DFT results

Compound	Symmetry	Functional	Intrinsic spin Hall conductivity calculated with r²SCAN [ħ/e S/cm]	Unconventional spin Hall conductivity (r²SCAN, spin polarisation along the spin flow) [ħ/e S/cm]
Bi2Mo3Te3	P2_1/m, no. 11	r2SCAN, intrinsic part, bands filled at 300 K	184	121